Simulation summary

- monoclinic SrPdAg3 (P2_1/m): DFT-r2SCAN unscreened Drude plasma energy 4.19 eV, minimum Drude plasma frequency over polarization directions 4.05 eV, negative of the ratio of the real to the imaginary part of the permittivity at 633 nm 1.0, solar absorptance of an opaque sample 35 %, visible light transmittance of a 10 nm film 44 %, hyperbolic bandwidth 0.00 eV
- cubic Ti7Al (Fm-3m): DFT-r2SCAN unscreened Drude plasma energy 3.28 eV, minimum Drude plasma frequency over polarization directions 3.17 eV, lowest plasmon energy 16.75 eV, negative of the ratio of the real to the imaginary part of the permittivity at 633 nm 0.09, solar absorptance of an opaque sample 40 %, visible light transmittance of a 10 nm film 25 %
- hexagonal CaPd4Al6 (P-6m2): DFT-r2SCAN unscreened Drude plasma energy 5.24 eV, minimum Drude plasma frequency over polarization directions 4.06 eV, lowest plasmon energy 2.94 eV, transparency bandwidth above the plasmon resonance 0.00 eV, negative of the ratio of the real to the imaginary part of the permittivity at 633 nm 1.1, solar absorptance of an opaque sample 29 %
- tetragonal Ba2Pd4Bi3Sb (P-4m2): r2SCAN+rVV10 unscreened Drude plasma energy 3.72 eV, minimum Drude plasma frequency over polarization directions 1.70 eV, lowest plasmon energy 10.82 eV, negative of the ratio of the real to the imaginary part of the permittivity at 633 nm 0.53, solar absorptance of an opaque sample 43 %, visible light transmittance of a 10 nm film 55 %
- orthorhombic Zr2Pd5Pt (Pbam): DFT-r2SCAN unscreened Drude plasma energy 2.46 eV, lowest plasmon energy 9.43 eV, solar absorptance of an opaque sample 43 %, visible light transmittance of a 10 nm film 8 %, hyperbolic bandwidth 0.00 eV, mean imaginary dielectric constant ε₂ due to interband transitions at wavelengths of 800 to 2500 nm 13
- hexagonal YNiSb (P6_3/mmc): DFT-r2SCAN unscreened Drude plasma energy 2.86 eV, minimum Drude plasma frequency over polarization directions 2.54 eV, lowest plasmon energy 15.75 eV, solar absorptance of an opaque sample 54 %, visible light transmittance of a 10 nm film 39 %, hyperbolic bandwidth 0.04 eV
- tetragonal BaCaBi (P4/nmm): r2SCAN+rVV10 unscreened Drude plasma energy 1.23 eV, lowest plasmon energy 10.10 eV, solar absorptance of an opaque sample 67 %, visible light transmittance of a 10 nm film 46 %, hyperbolic bandwidth 0.00 eV, mean imaginary dielectric constant ε₂ due to interband transitions at wavelengths of 800 to 2500 nm 6.5
- tetragonal PrCoSi (P4/nmm): DFT-r2SCAN unscreened Drude plasma energy 2.28 eV, lowest plasmon energy 15.16 eV, solar absorptance of an opaque sample 49 %, visible light transmittance of a 10 nm film 29 %, mean imaginary dielectric constant ε₂ due to interband transitions at wavelengths of 800 to 2500 nm 29
- monoclinic InGa3Al (C2/m): DFT-r2SCAN unscreened Drude plasma energy 7.31 eV, minimum Drude plasma frequency over polarization directions 6.70 eV, lowest plasmon energy 13.14 eV, negative of the ratio of the real to the imaginary part of the permittivity at 633 nm 1.3, solar absorptance of an opaque sample 15 %, visible light transmittance of a 10 nm film 9 %
- monoclinic Zr6Ga3C2N (C2/m): DFT-r2SCAN unscreened Drude plasma energy 3.37 eV, minimum Drude plasma frequency over polarization directions 1.63 eV, lowest plasmon energy 16.10 eV, solar absorptance of an opaque sample 45 %, visible light transmittance of a 10 nm film 23 %, hyperbolic bandwidth 0.00 eV
- tetragonal Zn2Ga (I4/mmm): DFT-r2SCAN unscreened Drude plasma energy 9.36 eV, minimum Drude plasma frequency over polarization directions 5.97 eV, lowest plasmon energy 12.90 eV, solar absorptance of an opaque sample 23 %, visible light transmittance of a 10 nm film 7 %, hyperbolic bandwidth 0.43 eV
- tetragonal SrNbRuAs2 (I-4m2): DFT-r2SCAN unscreened Drude plasma energy 2.67 eV, minimum Drude plasma frequency over polarization directions 1.05 eV, lowest plasmon energy 16.56 eV, solar absorptance of an opaque sample 54 %, visible light transmittance of a 10 nm film 34 %, hyperbolic bandwidth 0.00 eV
- orthorhombic Ba2Ge3 (Imm2): DFT-r2SCAN unscreened Drude plasma energy 2.91 eV, minimum Drude plasma frequency over polarization directions 1.40 eV, lowest plasmon energy 11.05 eV, solar absorptance of an opaque sample 60 %, visible light transmittance of a 10 nm film 41 %, hyperbolic bandwidth 0.57 eV
- La2RuIrP2O2 (P-4m2): DFT-r2SCAN unscreened Drude plasma energy 2.79 eV, minimum Drude plasma frequency over polarization directions 0.28 eV, lowest plasmon energy 0.85 eV, transparency bandwidth above the plasmon resonance 0.16 eV, solar absorptance of an opaque sample 63 %, visible light transmittance of a 10 nm film 34 %
- orthorhombic Nb2Pd (Fmmm): DFT-r2SCAN unscreened Drude plasma energy 5.97 eV, minimum Drude plasma frequency over polarization directions 5.22 eV, lowest plasmon energy 11.14 eV, negative of the ratio of the real to the imaginary part of the permittivity at 633 nm 0.32, solar absorptance of an opaque sample 34 %, visible light transmittance of a 10 nm film 16 %
- InTi4Se8 (R-3m): r2SCAN+rVV10 unscreened Drude plasma energy 1.91 eV, minimum Drude plasma frequency over polarization directions 0.95 eV, lowest plasmon energy 18.55 eV, solar absorptance of an opaque sample 60 %, visible light transmittance of a 10 nm film 52 %, hyperbolic bandwidth 0.00 eV
- tetragonal La2Pt4Ga3Sb (P-4m2): DFT-r2SCAN unscreened Drude plasma energy 4.18 eV, minimum Drude plasma frequency over polarization directions 1.91 eV, lowest plasmon energy 12.90 eV, negative of the ratio of the real to the imaginary part of the permittivity at 633 nm 0.34, solar absorptance of an opaque sample 40 %, visible light transmittance of a 10 nm film 32 %
- orthorhombic Rb2HgBr (Cmcm): r2SCAN+rVV10 unscreened Drude plasma energy 2.62 eV, minimum Drude plasma frequency over polarization directions 0.56 eV, lowest plasmon energy 2.16 eV, transparency bandwidth above the plasmon resonance 0.90 eV, solar absorptance of an opaque sample 66 %, visible light transmittance of a 10 nm film 77 %
- hexagonal Y3Pd2AgIn3 (P-62m): DFT-r2SCAN unscreened Drude plasma energy 3.65 eV, minimum Drude plasma frequency over polarization directions 2.82 eV, lowest plasmon energy 12.02 eV, solar absorptance of an opaque sample 43 %, visible light transmittance of a 10 nm film 24 %, hyperbolic bandwidth 0.00 eV
- Ba2CaPd4Sn3 (P-4m2): DFT-r2SCAN unscreened Drude plasma energy 3.19 eV, minimum Drude plasma frequency over polarization directions 2.23 eV, lowest plasmon energy 11.30 eV, negative of the ratio of the real to the imaginary part of the permittivity at 633 nm 0.51, solar absorptance of an opaque sample 45 %, visible light transmittance of a 10 nm film 48 %
- tetragonal Th5PSe4 (I4/mmm): r2SCAN+rVV10 unscreened Drude plasma energy 5.13 eV, minimum Drude plasma frequency over polarization directions 4.93 eV, lowest plasmon energy 13.06 eV, negative of the ratio of the real to the imaginary part of the permittivity at 633 nm 1.5, solar absorptance of an opaque sample 34 %, visible light transmittance of a 10 nm film 63 %
- monoclinic Y6CO5 (C2/m): DFT-r2SCAN unscreened Drude plasma energy 5.48 eV, minimum Drude plasma frequency over polarization directions 5.33 eV, lowest plasmon energy 2.80 eV, transparency bandwidth above the plasmon resonance 0.09 eV, negative of the ratio of the real to the imaginary part of the permittivity at 633 nm 5.3, solar absorptance of an opaque sample 22 %
- orthorhombic LiCu2O3 (Pmmn): DFT-r2SCAN unscreened Drude plasma energy 3.63 eV, minimum Drude plasma frequency over polarization directions 1.06 eV, lowest plasmon energy 5.31 eV, solar absorptance of an opaque sample 59 %, visible light transmittance of a 10 nm film 42 %, hyperbolic bandwidth 0.49 eV
- monoclinic Y6C2Se2S (C2/m): DFT-r2SCAN unscreened Drude plasma energy 2.94 eV, minimum Drude plasma frequency over polarization directions 2.24 eV, lowest plasmon energy 16.33 eV, solar absorptance of an opaque sample 63 %, visible light transmittance of a 10 nm film 48 %, hyperbolic bandwidth 0.00 eV